According to SevenNet-0 (machine-learned potential), löllingite (FeAs2) has a lowest optical phonon at the zone centre (negative if imaginary) of 87.61 cm⁻¹.

At the r2SCAN+D3(BJ) level, ordered Cs0.25K0.75H (I4/mmm) shows a lowest optical phonon at the zone centre (negative if imaginary) of 53.09 cm⁻¹, a mean electronic relative permittivity of 2.696, a long-wavelength refractive index (mean over directions) of 1.642 and a birefringence (extraordinary less ordinary index) of -0.009.

At the r2SCAN meta-GGA level, Ba4Pd4Te3Se (Imm2) (+2% (010) biaxial strain) shows a lowest optical phonon at the zone centre (negative if imaginary) of 36.88 cm⁻¹.

At the DFT (PBEsol) level, Ta3W6NbNi2 (Immm) (in the unit cell of Ta3W6NbMo2) shows a lowest optical phonon at the zone centre (negative if imaginary) of 101.4 cm⁻¹.

According to r2SCAN meta-GGA, Ga3AlPAs3 (Amm2) has a lowest optical phonon at the zone centre (negative if imaginary) of 65.60 cm⁻¹, a mean lattice thermal conductivity at 300 K of 39.08 W/(m K) and a mean lattice thermal conductivity at 300 K with a single isotope of each element of 39.95 W/(m K).

At the PET-MAD-S 1.6 (machine-learned potential) level, Nb3V2Cr (Cmmm) (+1.2% (001) biaxial strain) shows a lowest optical phonon at the zone centre (negative if imaginary) of 120.9 cm⁻¹.

At the DFT (PBEsol) level, MgPtCuPb (F-43m) shows a lowest optical phonon at the zone centre (negative if imaginary) of 67.97 cm⁻¹.

At the DFT (PBEsol) level, NbMoRh2Pt2Zn2 (C222) shows a lowest optical phonon at the zone centre (negative if imaginary) of 65.37 cm⁻¹.